Computed values

## NaSe [P6_3/mmc, no. 194], (11-20) slab, 4.7 Å film
DFT-PBEsol results
E_vac − E_VBM: 3.8 eV

## C14H16N2O8Zn [P-1, no. 2], (110) slab, terminated by H over 2 H, H (out of 3 H) and C, from the bulk band edges
DFT-HSE06 results
E_vac − E_VBM: 5.8 eV